According to DFT-r2SCAN, cubic cesium neptunium bromide Cs₂NpBr₆ (space group No. 225) (remark: doubtful: the cell isn't fully relaxed) has a theoretical electronic band gap of 0.0 eV. At the DFT-HSE06 level, monoclinic rubidium europium fluoride Rb₃EuF₇ (space group No. 8) shows a theoretical electronic band gap of 1.0 eV. At the DFT-HSE06 level, monoclinic ordered Cs₀.₅Rb₁.₅MgSn (space group No. 6) shows a theoretical electronic band gap of 0.5 eV. According to DFT-r2SCAN, orthorhombic scandium niobium nitride ScNb₂N₃ (space group No. 70) (no spin) has a theoretical electronic band gap of 0.0 eV. According to DFT-r2SCAN, rhombohedral Sr-Au-Ga compound SrAu₂Ga (space group No. 166) has a theoretical electronic band gap of 0.0 eV. According to DFT-r2SCAN, orthorhombic lithium scandium sulfide LiSc₃S₄ (space group No. 65) has a theoretical electronic band gap of 0.0 eV. At the DFT-HSE06 level, LaIrAs2 (space group R-3m) shows a theoretical electronic band gap of 0.0 eV. At the DFT-HSE06 level, tetragonal barium tin telluride Ba₄SnTe₅ (space group No. 79) shows a theoretical electronic band gap of 2.3 eV. At the DFT-r2SCAN level, rhombohedral La-Sc-Mg-Au compound LaSc₂MgAu₄ (space group No. 166) shows a theoretical electronic band gap of 0.0 eV. According to r²SCAN+U, FeScTaO5 (space group P21) has a theoretical electronic band gap of 2.6 eV. At the DFT-r2SCAN level, trigonal chromium oxide Cr₂O (space group No. 164) (on the lattice of V2O) shows a theoretical electronic band gap of 0.0 eV. At the DFT-r2SCAN level, La10Sn4N3 (space group I4/mmm) shows a theoretical electronic band gap of 0.0 eV. According to DFT-HSE06, tetragonal rubidium silver fluoride Rb₂AgF₄ (space group No. 139) has a theoretical electronic band gap of 0.1 eV. According to PBE0, monoclinic copper bismuth oxide CuBiO₂ (space group No. 11) (-1.5% biaxial strain in the (001) plane) (remark: doubtful: the step to a band edge, which was taken from another method's bands, may not hold here) has a theoretical electronic band gap of 2.4 eV. According to PBEsol+U, rhombohedral CuNO₃ (space group No. 167) has a theoretical electronic band gap of 1.4 eV. At the DFT-PBEsol level, brownmillerite Sr₂In₂O₅ (+0.8% uniaxial strain along [100]) shows a theoretical electronic band gap of 1.0 eV. At the DFT-r2SCAN level, orthorhombic yttrium cobalt silicide Y₄CoSi₂ (space group No. 62) shows a theoretical electronic band gap of 0.0 eV. At the DFT-HSE06 level, Ag8MnGa7O8SeS7 (space group P1) shows a theoretical electronic band gap of 0.7 eV. According to HSEsol, inverse Heusler Mn₂NiGa (space group No. 216) has a theoretical electronic band gap of 0.0 eV. According to DFT-HSE06, SrB12H12 (space group P31c) has a theoretical electronic band gap of 7.1 eV. According to r²SCANh, chalcopyrite NaPN2 (space group I-42d) has a theoretical electronic band gap of 6.1 eV. At the r²SCAN+rVV10 level, tetragonal La₄AsTe₇ (space group No. 115) shows a theoretical electronic band gap of 0.0 eV. At the DFT-r2SCAN level, rhombohedral Sr-Ca-Pd-Pt compound Sr₂CaPd₂Pt₇ (space group No. 166) shows a theoretical electronic band gap of 0.0 eV. According to DFT-HSE06, cubic Cd₄Al₆O₁₂S (space group No. 217) has a theoretical electronic band gap of 4.4 eV.